Computed values

Q: What does DFT (r2SCAN) give for Sn8Si7C (R3m)?
A: The unit-cell volume (hexagonal axes, Z = 3) is 1238 Å³.

Q: What does DFT (r2SCAN) give for TaMo2 (P-3m1)?
A: The unit-cell volume (3 atoms) is 48.91 Å³.

Task: estimate the hybrid DFT (HSE06) result for CsK2Au3Bi2 (R-3m).
Answer: unit cell volume (hexagonal axes, 24 atoms) 819.5 Å³

Task: estimate the PET-MAD-S 1.6 (machine-learned potential) result for KAg2SbCl6 (R-3).
Answer: cell volume V (hexagonal axes, Z = 3) 909.8 Å³

Q: What does DFT (r2SCAN) give for TiIrRhSn (I-4m2)?
A: The conventional cell volume (Z = 2) is 124.9 Å³.

Q: What does SevenNet-l3i5 (machine-learned potential) give for ScTe (P6_3/mmc)?
A: The cell volume V is 204.7 Å³, the number of atoms in the cell is 8 and the volume per atom is 25.58 Å³.

Q: What does DFT (r2SCAN) give for NaCl-type BaTe?
A: The unit-cell volume is 352.4 Å³ and the number of formula units Z is 4.

Q: What does r2SCAN+rVV10 give for BiInNbTe5 (P3)?
A: The unit cell volume (32 atoms) is 1040 Å³.

Task: estimate the DFT (PBE) result for Cd4SnSe4Te (R3m).
Answer: volume of the conventional unit cell (hexagonal axes) 760.2 Å³ and number of formula units Z 3

Task: estimate the PET-MAD-S 1.6+D3(BJ) (machine-learned potential) result for CuAl2PSe2 (I-4m2).
Answer: unit cell volume 250.6 Å³ and number of atoms in the cell 12

Task: estimate the DFT (r2SCAN) result for SrSn2P2 (R-3m).
Answer: conventional cell volume (hexagonal axes) 393.3 Å³ and number of formula units Z 3

Task: estimate the hybrid DFT (HSE06) result for Ti2Cr2CuTe8 (Imm2).
Answer: cell volume 694.1 Å³ and number of formula units Z 2

Q: What does r2SCAN+D3(BJ)-ATM give for YAgGa2Al (F222)?
A: The unit cell volume (Z = 4) is 374.0 Å³ and the volume per atom is 18.70 Å³.

Q: What does PET-OMat-S (machine-learned potential) give for Hg8S6SeTe (R3m)?
A: The unit cell volume (hexagonal axes) is 1372 Å³ and the number of formula units Z is 3.

Q: What does DFT (r2SCAN) give for CuInSb (I4mm)?
A: The cell volume V (6 atoms) is 130.1 Å³.

Q: What does DFT (r2SCAN) give for ScAuSi (P6_3mc)?
A: The conventional cell volume is 106.7 Å³ and the number of atoms in the cell is 6.

Q: What does DFT (r2SCAN) give for Mg5Ag6Al (Immm)?
A: The unit cell volume is 423.1 Å³ and the number of formula units Z is 2.

Task: estimate the DFT (r2SCAN) result for NaCl.
Answer: volume of the unit cell 176.2 Å³, number of formula units Z 4 and volume per atom 22.02 Å³

Task: estimate the HSEsol result for Ca2ZnH6 (P42/mnm).
Answer: cell volume (18 atoms) 225.4 Å³

Q: What does DFT (PBE) give for SnGe2S3 (P3m1)?
A: The unit-cell volume is 134.7 Å³ and the number of atoms in the cell is 6.

Task: estimate the DFT (r2SCAN) result for LuPd2Si2 (I4/mmm).
Answer: conventional cell volume (Z = 2) 165.1 Å³

Task: estimate the r2SCAN+rVV10 result for KVO3 (Pbcm).
Answer: unit cell volume (20 atoms) 303.8 Å³ and volume per atom 15.19 Å³

Q: What does DFT (PBE) give for Ni3SnPbS2 (R-3m)?
A: The unit cell volume (hexagonal axes) is 370.6 Å³ and the number of atoms in the cell is 21.

Task: estimate the SG4 result for MgSi2O5 (Cmcm).
Answer: cell volume V (32 atoms) 302.0 Å³